First-principles data

CuAu2Zn3 in Cmmm by DFT (r2SCAN) => interband ε2 (3 eV) 8.7, interband ε2 (5 eV) 4.5
Co2La3B2N3 in I4/mmm, #139 by DFT (r2SCAN) => interband ε2 (0.5 eV) 6.9, interband ε2 (0.75 eV) 7.0, interband ε2 (1 eV) 9.5, interband ε2 (1.25 eV) 11, interband ε2 (1.5 eV) 12, interband ε2 (2 eV) 13
Na2CsSi17 in Fd-3m, #227 by DFT (r2SCAN) => interband ε2 (0.5 eV) 53, interband ε2 (0.75 eV) 22, interband ε2 (1 eV) 10, interband ε2 (1.25 eV) 3.8, interband ε2 (1.5 eV) 3.0, interband ε2 (2 eV) 1.5
ZnAu4Y2Si3 in P-4m2, #115 by DFT (r2SCAN) => interband ε2 (0.5 eV) 74, interband ε2 (0.75 eV) 39, interband ε2 (1 eV) 22, interband ε2 (1.25 eV) 17, interband ε2 (1.5 eV) 13, interband ε2 (2 eV) 13